Calculated properties

orthorhombic Ge4Se9 in #29; HSE06+D3; total spin moment per formula unit: 0.00 μB
VFe3 in Pm-3n; WC (remark: doubtful; another spin order may be lower); total spin moment per formula unit: 5.26 μB
HfTiVTe6 in P3m1; r2SCAN+D3(BJ) (remark: another spin order may be lower); total spin moment per formula unit: 1.31 μB
Mn2Ir3Au3 in P-4m2; LDA (VWN) (remark: another spin order may be lower); total spin moment per formula unit: 7.28 μB